| Compound | Theory | Remark | Result |
|---|---|---|---|
| amorphous Hf₂₉.₁La₅.₁O₆₅.₈ | r2SCAN+rVV10 | a learned potential made the glass; this method failed its lab check; its conductivities tend to be low | AF thermal conductivity at 600 K 0.964 W/m-K |
| amorphous SiC:H (22 at.% Si, 40 at.% C and 38 at.% H, 1.772 g/cc) | r2SCAN+rVV10 | a learned potential made the glass; this method failed its lab check; its conductivities tend to be low | AF thermal conductivity at 100 K 0.264 W/m-K; AF thermal conductivity at 150 K 0.388 W/m-K; AF thermal conductivity at 200 K 0.477 W/m-K; AF thermal conductivity at 250 K 0.542 W/m-K; AF thermal conductivity at 400 K 0.652 W/m-K; AF thermal conductivity at 500 K 0.688 W/m-K |
| amorphous GeSbTe (atomic ratio Ge:Sb:Te = 25:40:35) | r2SCAN+rVV10 | a learned potential made the glass; this method failed its lab check; its conductivities tend to be low | AF thermal conductivity at 600 K 0.155 W/m-K |
| amorphous SbS (atomic ratio Sb:S = 16:84) | r2SCAN+rVV10 | a learned potential made the glass; this method failed its lab check; its conductivities tend to be low | AF thermal conductivity at 600 K 0.153 W/m-K |
| amorphous Sn₁₇.₉Ga₁₄.₆In₄O₆₃.₆ | r2SCAN+rVV10 | a learned potential made the glass; this method failed its lab check; its conductivities tend to be low | AF thermal conductivity at 600 K 0.955 W/m-K |
| amorphous SiTeSe (atomic ratio Si:Te:Se = 16:11:73) | r2SCAN+rVV10 | a learned potential made the glass; this method failed its lab check; its conductivities tend to be low | AF thermal conductivity at 100 K 0.120 W/m-K; AF thermal conductivity at 150 K 0.125 W/m-K; AF thermal conductivity at 200 K 0.128 W/m-K; AF thermal conductivity at 250 K 0.129 W/m-K; AF thermal conductivity at 400 K 0.131 W/m-K; AF thermal conductivity at 500 K 0.131 W/m-K |
| amorphous La58Nb42 oxide | r2SCAN+rVV10 | a learned potential made the glass; this method failed its lab check; its conductivities tend to be low | AF thermal conductivity at 100 K 0.389 W/m-K; AF thermal conductivity at 150 K 0.511 W/m-K; AF thermal conductivity at 200 K 0.596 W/m-K; AF thermal conductivity at 250 K 0.656 W/m-K; AF thermal conductivity at 400 K 0.752 W/m-K; AF thermal conductivity at 500 K 0.782 W/m-K |
| amorphous Zr64Ta36 oxide | r2SCAN+rVV10 | a learned potential made the glass; this method failed its lab check; its conductivities tend to be low | AF thermal conductivity at 100 K 0.423 W/m-K; AF thermal conductivity at 150 K 0.599 W/m-K; AF thermal conductivity at 200 K 0.729 W/m-K; AF thermal conductivity at 250 K 0.823 W/m-K; AF thermal conductivity at 400 K 0.977 W/m-K; AF thermal conductivity at 500 K 1.02 W/m-K |
| amorphous GeTeSe (atomic ratio Ge:Te:Se = 8:20:72) | r2SCAN+rVV10 | a learned potential made the glass; this method failed its lab check; its conductivities tend to be low | AF thermal conductivity at 100 K 0.124 W/m-K; AF thermal conductivity at 150 K 0.129 W/m-K; AF thermal conductivity at 200 K 0.131 W/m-K; AF thermal conductivity at 250 K 0.132 W/m-K; AF thermal conductivity at 400 K 0.133 W/m-K; AF thermal conductivity at 500 K 0.133 W/m-K |
| amorphous SiC:H (88 at.% Si, 7 at.% C and 5 at.% H, 2.243 g/cc) | r2SCAN+rVV10 | a learned potential made the glass; this method failed its lab check; its conductivities tend to be low | AF thermal conductivity at 100 K 0.433 W/m-K; AF thermal conductivity at 150 K 0.571 W/m-K; AF thermal conductivity at 200 K 0.649 W/m-K; AF thermal conductivity at 250 K 0.696 W/m-K; AF thermal conductivity at 400 K 0.756 W/m-K; AF thermal conductivity at 500 K 0.772 W/m-K |
| amorphous GeAsSe (atomic ratio Ge:As:Se = 23:17:60) | r2SCAN+rVV10 | a learned potential made the glass; this method failed its lab check; its conductivities tend to be low | AF thermal conductivity at 100 K 0.132 W/m-K; AF thermal conductivity at 150 K 0.141 W/m-K; AF thermal conductivity at 200 K 0.146 W/m-K; AF thermal conductivity at 250 K 0.148 W/m-K; AF thermal conductivity at 400 K 0.150 W/m-K; AF thermal conductivity at 500 K 0.151 W/m-K |
| amorphous As31Se58Te11 | r2SCAN+rVV10 | a learned potential made the glass; this method failed its lab check; its conductivities tend to be low | AF thermal conductivity at 600 K 0.146 W/m-K |